Computed values

When a S self-interstitial in olivine-type Mg2SiS4 is calculated with r2SCAN with HSE06 band edges, the unpaired electrons (charge +2) is 0.00, the unpaired electrons (charge +1) is 1, the unpaired electrons (charge 0) is 0.00 and the unpaired electrons (charge -2) is 0.00.